Calculated properties

Ga2O6SnSr (R-3, No. 148), at 600 K by DFT-r2SCAN -> median mean free path of heat carriers 18 nm, median vg (heat carriers) 3.6 km s⁻¹, median lifetime of heat-carrying phonons 4.7 ps
BaGe2Li (Pnma, No. 62), electron carriers by HSE06 + SOC -> thermoelectric power at 900 K and a carrier density of 1e+18 cm⁻³ 3 μV K⁻¹, thermoelectric power at 900 K and a carrier density of 1e+19 cm⁻³ 3 μV K⁻¹, thermoelectric power at 900 K and a carrier density of 1e+20 cm⁻³ 3 μV K⁻¹, thermoelectric power at 900 K and a carrier density of 1e+21 cm⁻³ 8 μV K⁻¹
calcium orthogermanate (Fddd, No. 70) by DFT-r2SCAN -> electron Fröhlich parameter αe 2.02, conduction-band polaron binding energy 133 meV, effective mass of the electron polaron 0.64 m_0, αh 4.16, hole polaron binding energy 283 meV, polaron effective mass mp* (holes) 5.0 m_0
phosgenite (lead chlorocarbonate) by DFT-HSE06 -> calculated VBM–CBM gap 4.3 eV
AgAu4Ga2 (C2/m, No. 12) by DFT-r2SCAN -> Ga 4p electron count per atom (filled states) 2.4, DOS-weighted average of E − EF over occupied Ga 4p states -4.11 eV
InNi5Te (P4/mmm, No. 123) by OFR2 -> E_form -0.1 eV per atom
cubic LaTe (100) on top of cubic C (100) by r2SCAN+rVV10 -> shortest interatomic distance across the interface 2.37 angstrom
La2Pd3Si4Zn (P-4m2, No. 115) by DFT-r2SCAN -> ρλ along the worst axis 38.6 ×10⁻¹⁶ Ω m²